Calculated properties

Sc5Ga3 in P63/mcm by GGA-PBEsol → atomic volume 20 Å³ per atom